Calculated properties

## CuHg$_{2}$AlS$_{4}$ [#82]
DFT-r2SCAN results
one-dimensional r.m.s. amplitude of vibration of copper atoms at 298 K: 0.133 Å
one-dimensional r.m.s. amplitude of vibration of mercury atoms at 298 K: 0.156 Å
one-dimensional r.m.s. amplitude of vibration of aluminum atoms at 298 K: 0.098 Å
one-dimensional r.m.s. amplitude of vibration of sulfur atoms at 298 K: 0.108 Å

## PdSnS [#198]
DFT-r2SCAN results
one-dimensional r.m.s. amplitude of vibration of palladium atoms at 298 K: 0.072 Å
one-dimensional r.m.s. amplitude of vibration of tin atoms at 298 K: 0.080 Å
one-dimensional r.m.s. amplitude of vibration of sulfur atoms at 298 K: 0.079 Å

## YOF [Pnma]
DFT-r2SCAN results
one-dimensional r.m.s. amplitude of vibration of yttrium atoms at 298 K: 0.064 Å
one-dimensional r.m.s. amplitude of vibration of oxygen atoms at 298 K: 0.074 Å
one-dimensional r.m.s. amplitude of vibration of fluorine atoms at 298 K: 0.108 Å

## AgCuS [#62]
DFT-r2SCAN results
one-dimensional r.m.s. amplitude of vibration of silver atoms at 298 K: 0.192 Å
one-dimensional r.m.s. amplitude of vibration of copper atoms at 298 K: 0.146 Å
one-dimensional r.m.s. amplitude of vibration of sulfur atoms at 298 K: 0.122 Å

## MnIn2SnO6 [R3]
r2SCAN+U results
one-dimensional r.m.s. amplitude of vibration of manganese atoms at 298 K: 0.078 Å
one-dimensional r.m.s. amplitude of vibration of indium atoms at 298 K: 0.066 Å
one-dimensional r.m.s. amplitude of vibration of tin atoms at 298 K: 0.060 Å
one-dimensional r.m.s. amplitude of vibration of oxygen atoms at 298 K: 0.076 Å

## BaPr$_{2}$MnS$_{5}$ [#140]
DFT-r2SCAN results
one-dimensional r.m.s. amplitude of vibration of barium atoms at 298 K: 0.115 Å
one-dimensional r.m.s. amplitude of vibration of praseodymium atoms at 298 K: 0.088 Å
one-dimensional r.m.s. amplitude of vibration of manganese atoms at 298 K: 0.094 Å
one-dimensional r.m.s. amplitude of vibration of sulfur atoms at 298 K: 0.107 Å

## Zr2Co2In [P4/mbm]
DFT-r2SCAN results
one-dimensional r.m.s. amplitude of vibration of zirconium atoms at 298 K: 0.073 Å
one-dimensional r.m.s. amplitude of vibration of cobalt atoms at 298 K: 0.078 Å
one-dimensional r.m.s. amplitude of vibration of indium atoms at 298 K: 0.078 Å

## monoclinic As$_{2}$Se$_{3}$ [#14]
r2SCAN+rVV10 results
one-dimensional r.m.s. amplitude of vibration of arsenic atoms at 298 K: 0.128 Å
one-dimensional r.m.s. amplitude of vibration of selenium atoms at 298 K: 0.135 Å

## pyrite-type PbO$_{2}$
DFT-r2SCAN results
one-dimensional r.m.s. amplitude of vibration of lead atoms at 298 K: 0.072 Å
one-dimensional r.m.s. amplitude of vibration of oxygen atoms at 298 K: 0.099 Å

## BaZnF4 [Cmc21]
DFT-r2SCAN results
one-dimensional r.m.s. amplitude of vibration of barium atoms at 298 K: 0.119 Å
one-dimensional r.m.s. amplitude of vibration of zinc atoms at 298 K: 0.092 Å
one-dimensional r.m.s. amplitude of vibration of fluorine atoms at 298 K: 0.130 Å

## Cs$_{5}$As$_{2}$Br$_{12}$ [#166]
r2SCAN+rVV10 results
one-dimensional r.m.s. amplitude of vibration of cesium atoms at 298 K: 0.187 Å
one-dimensional r.m.s. amplitude of vibration of arsenic atoms at 298 K: 0.145 Å
one-dimensional r.m.s. amplitude of vibration of bromine atoms at 298 K: 0.172 Å

## RbLaSe$_{2}$ [#166]
r2SCAN+rVV10 results
one-dimensional r.m.s. amplitude of vibration of rubidium atoms at 298 K: 0.134 Å
one-dimensional r.m.s. amplitude of vibration of lanthanum atoms at 298 K: 0.097 Å
one-dimensional r.m.s. amplitude of vibration of selenium atoms at 298 K: 0.105 Å